Compound; Symmetry; System; Functional; Result; experiment
BiBaP; Cmcm, orthorhombic; -; r²SCAN+rVV10; volume per atom 31.9 Å^3/atom; -
PtMgPb₃Te₅; R3m, rhombohedral; -; DFT-r2SCAN; lowest ω_opt(Γ) (< 0 if imaginary) 29.56 cm^-1; -
CuCoRhW; F4̄3m, cubic; -; DFT-HSE06; "average DOS within approximately ±0.2 eV of the Fermi level 0.455 states/eV per atom; spin polarization around the Fermi energy 74.83 %"; -
Zn₃AuZr₂; Fmmm, orthorhombic; -; DFT-r2SCAN; computed Eg (with SOC) 0.00 eV; -
diamond cubic Si; Fd-3m; P on Si's site next to interstitial H; DFT-HSE06; "(+2/0) level relative to the valence band maximum 0.14 eV; (+2/0) level's depth below the conduction band minimum 1.00 eV"; -
film of cubic VN(100) on tetragonal NbP(001); -; -; r²SCAN+rVV10; minimum atom–atom distance between film and substrate 2.10 Å; -
Si₅C₃; R3m, rhombohedral; -; Tersoff (force field); lowest ω_opt(Γ) (< 0 if imaginary) 129.9 cm^-1; -
Li₆O₅AsBr; F4̄3m, cubic; -; DFT-r2SCAN; "⟨V_Bader⟩(Li) 3.2 Å³; ⟨V_Bader⟩(As) 7.5 Å³; ⟨V_Bader⟩(O) 17.3 Å³; ⟨V_Bader⟩(Br) 36.5 Å³"; -
inverse spinel Zn2SnO4; Imma; -; DFT-HSE06; "computed direct band gap 2.82 eV; computed Eg (with SOC) 2.82 eV; computed lowest direct bandgap including spin-orbit interaction 2.82 eV"; -
ordered LuIn₁.₅Ga₁.₅N₄; P3m1, trigonal; -; PET-MAD-S 1.6 (machine-learned potential); "Hill-averaged shear modulus GH 55.15 GPa; Hill Young's modulus EH 147.1 GPa; elastic constant C11 229.2 GPa; elastic constant C12 104.1 GPa; elastic constant C13 102.2 GPa; elastic constant C33 251.4 GPa"; -
SrCa2Cu2; Cmc21; -; r²SCAN+rVV10; "unscreened plasma energy of the conduction electrons 3.12 eV; smallest eigenvalue of the unscreened plasma frequency tensor 2.83 eV; energy of the lowest plasmon mode 8.30 eV; Q_LSP (−ε′/ε″) at 633 nm 1.4; solar absorptance of an opaque sample 30 %; luminous transmittance T_lum for a 10 nm thin film 51 %"; -
silver antimony selenide; I4₁/amd, tetragonal; -; DFT-r2SCAN; "imaginary part of the interband dielectric function at 3 eV 17; imaginary part of the interband dielectric function at 5 eV 5.7"; -
rocksalt silver chloride; -; -; LAK; "P-wave velocity 3.35 km s⁻¹; speed of sound (shear) 1.32 km s⁻¹; Debye characteristic temperature 156 K"; longitudinal speed of sound 3.132 km/s (rock salt, 293 K, Hill average of single-crystal constants, ultrasonic pulse), transverse speed of sound 1.194 km/s (rock salt, 295 K, Hill average of single-crystal elastic constants, ultrasonic pulse), Debye temperature 183 K
Sc₀.₂₃₃Ca₀.₇₆₇Si; Cmcm, orthorhombic; random solid solution; DFT-r2SCAN; "ΔH_mix 61.7 meV per atom; mixing enthalpy interaction parameter 0.690 eV per shared site; crystal density 2.59 g/cm3; excess volume relative to Vegard's law -0.6 %"; -
TiCo2Sn; P4/mmm; +1% biaxial strain in the (001) plane, other dimensions held; MACE-MPA-0 (machine-learned potential); "ΔE vs. the undeformed cell 3.186 meV per atom; mean in-plane normal stress in the tension-positive convention 3.506 GPa"; -
MnEu₂SbO₇; Imma, orthorhombic; -; r²SCAN+U; computed band gap of the insulating spin channel 3.81 eV; -